At the r2SCAN+rVV10 level, Sc2GeO5 (space group C2/c) shows a bulk modulus of 157 GPa.
According to r2SCAN+rVV10, Mg(O2)F2 (space group C2/m) has an elastic constant (C11) of 99.5 GPa, an elastic constant (C12) of 22.0 GPa, an elastic constant (C13) of 6.3 GPa, an elastic constant (C22) of 94.8 GPa, an elastic constant (C23) of 7.0 GPa and an elastic constant (C33) of 21.4 GPa.
At the r2SCAN+U level, TiGeO2 (space group P-1) shows a net magnetic moment of 0.00 μB per atom.
According to DFT-r2SCAN, ordered W0.75Mo0.25Mn2 (space group P3m1) has a log moment slope with log volume of 2.76 and a hydrostatic bulk modulus of 165 GPa.
At the DFT-HSE06 level, C5H12AlN (space group P2_1/c) shows a calculated band gap of 6.32 eV.
At the r2SCAN+rVV10 level, amorphous Hf0.77Al0.15Zr0.08OxNy (N/(N+O) = 0.22) (remark: a learned potential made the glass; this method failed its lab check; its conductivities tend to be low) shows a Allen-Feldman thermal conductivity (600 K) of 0.988 W/(m K).
According to DFT-r2SCAN, SrAl2O(BO3)2 (space group R32) has an electron Frohlich coupling of 2.80, an electron polaron binding of 178 meV, an electron polaron mass of 0.96 m_e and a mean longitudinal polar phonon of 61 meV.
At the DFT-r2SCAN level, Zr2Mn3Si (space group P63/mmc) (remark: metallic, and in good metals electrons carry most of the heat) shows a bulk over shear modulus of 1.03, a longitudinal sound speed of 5.57 km/s, a transverse sound speed of 3.62 km/s, a mean sound speed of 3.97 km/s, a Debye temperature of 467 K and a minimum lattice thermal conductivity of 1.1 W/(m K).
According to DFT-r2SCAN, a (211)-oriented surface of Ta3Si2 (space group P4/mbm) has a work function of 4.25 eV.
At the DFT-r2SCAN level, Mg5Al2Sn (space group I4/mcm) shows a permittivity at 633 nm (ε1) of -21 and a permittivity at 633 nm (ε2) of 24.
According to DFT-r2SCAN, Hf2Se3 (space group Cc) has a shear modulus of 46.6 GPa, a Young's modulus of 116 GPa, a Poisson ratio of 0.24, a density of 8.73 g/cm³, a hydrostatic bulk modulus of 74.6 GPa and a universal anisotropy index of 0.17.
At the DFT-PBEsol level, Pt2NiIn (space group P4/mmm) shows a longitudinal speed of sound in a polycrystal of 4.473 km/s, a transverse speed of sound in a polycrystal of 2.230 km/s and an elastic Debye temperature of 302.7 K.
At the DFT-r2SCAN level, Sc4Ir3Pt (space group R-3m) shows a colour CIELAB (L*) of 76, a colour CIELAB (a*) of 4, a colour CIELAB (b*) of 27 and a colour CIELAB (C*) of 28.
According to DFT-PBEsol, ZrPd2Si3 (space group I4/mmm) has a volume of 15.9 Å³ per atom.
At the r2SCAN + SOC level, HfAs2O7 (space group C2/c) shows a valence spin splitting of 0.00 meV, a valence spin splitting coefficient α of 0.00 eV Å, a conduction spin splitting of 0.00 meV and a conduction spin splitting coefficient α of 0.00 eV Å.
At the r2SCAN+SOC level, Ta4CN3 (space group P-6m2) shows a density of states within about 0.2 eV of the Fermi level of 0.330 states/eV per atom.